Calculated properties

crystal, symmetry, system, theory, remark, result, measured
CdAl4Sb4S, R3m, "(11-20) surface, 4.3 Å film", PBEsol, -, surface EA 3.71 eV, -
Li1 O11 P3 V2, "C2, no. 5", -, r²SCAN+U, -, E_form -2.54 eV atom⁻¹, -
Mg1 Mn1 Se2, "R3m, no. 160", -, r²SCAN+rVV10, -, magnitude of CQ(Mn) 2.20 MHz; highest-frequency Mn NQR line 0.641 MHz, -
Br8 Cu3 Tl2, "C2/m, no. 12", -, r²SCAN+U+rVV10, -, computed Eg 0.00 eV, -
Au3 Ca2 Mg1, "P-3m1, no. 164", -, r²SCAN, -, N(EF) with SOC 0.45 per eV per atom, -
Ba1 Bi1 Pd2, "Pmmn, no. 59", -, r²SCAN+rVV10, -, volume-normalized absorption cross section of a small nanosphere in water (400–700 nm) 21 μm²/μm³; volume-normalized absorption cross section of a small nanosphere in water (700–1350 nm) 7.7 μm²/μm³, -
Ti8Ir7Al15, Imm2, -, r²SCAN, -, avg. Bader charge (Ti) 1.26 e; avg. Bader charge (Ir) -4.71 e; avg. Bader charge (Al) 1.53 e, -
Cd1 O4 Zn3, "Pmn21, no. 31", calculated at 300 K, r²SCAN, -, median mean free path of heat-carrying phonons 68 nm; median speed of heat-carrying phonons 2.2 km s⁻¹; median lifetime of heat-carrying phonons 29 ps, -
amorphous Se0.71As0.29, -, -, r²SCAN+rVV10, a learned potential made the glass, ε∞ 8.05; ε_static 11.5, -
In1 O1 Y2 Zr1, "P4/mmm, no. 123", -, r²SCAN, -, ⟨V_Bader⟩(Y) 17.2 Å3; ⟨V_Bader⟩(Zr) 21.4 Å3; ⟨V_Bader⟩(In) 35.7 Å3; ⟨V_Bader⟩(O) 12.0 Å3, -
KRu4O8, I4/m, -, r²SCAN, -, avg. Bader charge (K) 0.88 e; avg. Bader charge (Ru) 1.77 e; avg. Bader charge (O) -1.00 e, -
MnSnF4, P-1, -, r²SCAN+U and HSE06, -, centre of the most intense infrared absorption band 380 1/cm; band strength A of the most intense IR absorption 309 km/mol; total infrared intensity 1943 km/mol; highest polar longitudinal optical phonon frequency 497 1/cm, -
perovskite calcium titanate, "Pnma, no. 62", -, PBEsol, -, elastic shear modulus 108 GPa; elastic modulus 272 GPa, "shear modulus = 104 GPa (perovskite, isotropic aggregate value)"
Cd1 Se4 Zn3, "P-4m2, no. 115", -, r²SCAN+rVV10 shifted to the HSE06 gap, -, ordinary-ray index of refraction at a wavelength of 589 nm 2.75; nc(589 nm) 2.72, -
La1 Nb1 Pt2 Ta1, "I-4m2, no. 119", -, LDA, doubtful: it includes the strain energy of another functional's geometry, E_form -0.40 eV atom⁻¹, -
Zr2RhGa, P21/m, -, r²SCAN, -, real permittivity ε′ at 633 nm -0.83; imaginary part of the dielectric function at 633 nm 19, -
indium phosphide, -, antisite P on the In sublattice (P_In), DD-RSH-CAM, -, "0–0 transition energy for hole capture starting from charge state +1 0.97 eV; lattice reorganization energy λ (h⁺ capture, initial q = +1) 0.32 eV; ⟨ħω⟩ (h⁺ capture, initial q = +1) 32 meV; lower-bound Huang-Rhys factor for capture of a hole by the defect with charge +1 10.0; ΔEb (classical, nonradiative hole capture, q = +1) 0.34 eV; peak photon energy emitted if hole capture by the +1 charge state is radiative 0.66 eV", -
Ga1 Rb1 Te2, "I-42d, no. 122", (110) surface plane, "DD-RSH-CAM, as a correction to r²SCAN+rVV10", -, E_vac − E_VBM (DD-RSH-CAM) 5.16 eV; surface DD-RSH-CAM electron affinity 2.57 eV, -
Ag1 F4 In1, "C2/c, no. 15", -, r²SCAN, has imaginary modes; without LO-TO splitting, highest optical phonon frequency at Γ 506 1/cm, -
As1 Cl6 Hg1 K1, "P312, no. 149", -, r²SCAN+rVV10, -, density-of-states mass of conduction electrons 0.95 m_e; 300 K effective density of conduction-band states NC 2.3e+19 per cm³; energy difference between the first and second conduction bands 0.92 eV; hole effective mass 5.2 m_e; valence-band density-of-states effective mass 4.9 m_e; effective density of states for holes at T = 300 K 2.8e+20 per cm³, -
SrCuSn2Se4, Cmcm, -, r²SCAN+rVV10, -, average volume per atom 25.1 A^3/atom, -
Cd4 Mg1 Te5, "R3m, no. 160", "antisite Cd on the Te sublattice (Cd_Te), 3a site at x = 0, y = 0, z = 0.75, growth conditions giving the lowest defect formation energy", r²SCAN+rVV10 with HSE06 band edges, further charges may be stable, defect formation energy E^f for a mid-gap Fermi level 2.00 eV, -
barium squarate, "I4/mcm, no. 140", "(100) surface plane, terminated by 2 O, with 2 C beneath, from the bulk band edges", r²SCAN, -, E_vac − E_VBM 5.51 eV, -
zinc-blende BeTe (110)/cubic InP (110), -, -, r²SCAN+rVV10, -, valence band offset Ev(BeTe) − Ev(InP) 0.12 eV, -